Calculated properties

Calculations on α-La2W2O9 with r²SCAN yield an average Bader volume per La atom of 17.7 Å^3, an average Bader volume per W atom of 9.4 Å^3 and an average Bader volume per O atom of 13.5 Å^3.

With r²SCAN, we obtain for PrCd3 (space group Fm-3m, no. 225) an average volume per atom of 24 Å³ per atom.

With r2SCAN+rVV10, we obtain for La3RuBr3 (space group I4132) a ⟨q_Bader⟩(La) of 1.44 e, a ⟨q_Bader⟩(Ru) of -2.01 e and a ⟨q_Bader⟩(Br) of -0.77 e.

Calculations on La2Ti4O11 (space group C2/c, no. 15) with r²SCAN yield a first-neighbor distance r(Ti–O) of 1.76 angstrom and a first-neighbor distance r(La–O) of 2.40 angstrom.

With LAK, we obtain for Mg7PbGe4 (space group Cm, no. 8) (far configuration) a DOS near EF (about ±0.4 eV) of 0.215 states/eV per atom.

Calculations on Ti4V3C3N4 (space group R3m) with BEEF-vdW yield a DOS near EF (about ±0.4 eV) of 0.522 states/eV per atom.

Calculations on Ni2VGa (space group Fm-3m) with r²SCAN yield a per-atom electron population of the occupied Ni(3d) states of 8.8, a Ni 3d-band center vs. EF (occupied states) of -2.36 eV, a per-atom electron population of the occupied V(3d) states of 3.9, a V 3d-band center vs. EF (occupied states) of -2.42 eV, a per-atom electron population of the occupied Ga(4s) states of 1.2 and a Ga 4s-band center vs. EF (occupied states) of -8.01 eV.

With r²SCAN, we obtain for NdMgSi2 (space group I41/amd, no. 141) an average phonon frequency of the Nd atoms of 104 1/cm, an average phonon frequency of the Mg atoms of 228 1/cm and an average phonon frequency of the Si atoms of 271 1/cm.

With r2SCAN+U, we obtain for SrAg2MnV2O8 (space group C2/c) a C44 of 29.8 GPa, a C55 of 31.2 GPa, a C66 of 36.4 GPa, a C15 of 11.4 GPa, a C25 of 8.8 GPa and a C35 of -5.1 GPa.

Calculations on a substitutional Li impurity at the Sr site in SrTiO3 (space group Imma, no. 74) with HSE (remark: By its imaginary polar vibration the perfect crystal would distort at 0 K, and these numbers are for the undistorted form) yield a (+/-) level relative to the valence band maximum of 0.64 eV and a (+/-) level's depth below the conduction band minimum of 2.74 eV.

With r²SCAN, we obtain for ZrSi2 (space group Fddd, no. 70) a bulk modulus of 133 GPa.

Calculations on Ti5Os4Be (space group P4/mmm) with r²SCAN yield a σ_abs/V for a small spherical nanoparticle in water at λ = 400–700 nm of 5.7 μm²/μm³ and a σ_abs/V for a small spherical nanoparticle in water at λ = 700–1350 nm of 2.1 μm²/μm³.

With r²SCAN, we obtain for BaPbZn2F8 (space group I-4, no. 82) a ΔHf of -3.0 eV atom⁻¹.

With GGA-PBEsol, we obtain for SrReF6 (space group R-3, no. 148) a ΔHf of -2.8 eV atom⁻¹.

Calculations on w-BN (evaluated at temperature T = 300 K) with r²SCAN yield a third-order anharmonic force in classically sampled thermal configurations as a percent of the harmonic force of 7, a percent 4-phonon contribution to τ⁻¹ of heat-carrying phonons of 1 and a percentage of lattice thermal conductivity from wave-like tunnelling of 0.00.

With r2SCAN+U, we obtain for NiCoSnF6 (space group P312) a distance to the convex hull of 57 meV atom⁻¹, a density of 4.63 g/cm3 and a formation energy E_f calculated with spin–orbit coupling (SOC) of -2.302 eV atom⁻¹.

Calculations on MgPt5Si (space group P4/mmm, no. 123) with r²SCAN yield a calculated bandgap energy of 0.0 eV.

With GGA-PBEsol, we obtain for the neutral Rh vacancy in RhAl3 (space group P42/mnm, no. 136) (32-site supercell) a DOS near EF (about ±0.4 eV) of 0.241 states/eV per atom.

Calculations on CuInCr4S8 (space group F-43m, no. 216) with r²SCAN yield a modulus of rigidity (G) of 40.9 GPa, a Young's modulus E of 107 GPa, a Poisson's ratio of 0.31, a density of 4.18 g/cm3, a modulus of hydrostatic compression of 91.7 GPa and a universal anisotropy of 0.19.

With r²SCAN, we obtain for Y3Mg2CrS8 (space group R-3m, no. 166) a bulk modulus of 68 GPa.

Calculations on the P vacancy in K2Mg2AsP (space group P4mm, no. 99) with HSE yield a (2+/+) level relative to the valence band maximum of 0.49 eV, a (2+/+) level's depth below the conduction band minimum of 1.78 eV, a (+/0) level relative to the valence band maximum of 2.00 eV and a (+/0) level's depth below the conduction band minimum of 0.27 eV.

With PBEsol+DMFT, we obtain for rutile-type CuF2 (space group P42/mnm, no. 136) a calculated bandgap energy of 6.1 eV.

Calculations on ordered CdS0.6Te0.4 (space group I-4m2, no. 119) with revTPSS (remark: doubtful: it includes the strain energy of another functional's geometry) yield a ΔHf of -0.5 eV atom⁻¹.

With r2SCAN+rVV10, we obtain for Sr2RhCu (space group R3m) a magnetic moment of 0.0 μB per atom.